DFT results

1. Sn₂TiZr₂Se₁₀ (C2/m): r2SCAN+D3(BJ) cell volume (30 atoms) 758.3 Å³, volume per atom 25.28 Å³
2. Cu₆Au₅Ni (Cmmm): PBEsol volume of the conventional unit cell 328.0 Å³, number of atoms in the cell 24
3. Ba₂Se₂O₇ (P2₁/m): r2SCANh cell volume (Z = 2) 366.7 Å³
4. Ta₂S₅ (C2/c): r2SCAN+D3(BJ)-ATM unit cell volume 594.4 Å³, number of atoms in the cell 28